DFT results

hexagonal LaCl3 (P63/m, no. 176) was studied in DFT (PBE), where its cell volume equals 219.5 Å³ and its number of atoms in the cell equals 8.

Within MACE-MPA-0 (machine-learned potential), intermetallic Ta4Ni7Ir (C2/m, no. 12) is found to have a cell volume (24 atoms) of 322.3 Å³.